We ran r2SCAN+U on monoclinic Ba2CaMnO6 (C2/c, monoclinic) and found that its net spin moment is 0.50 μB/atom.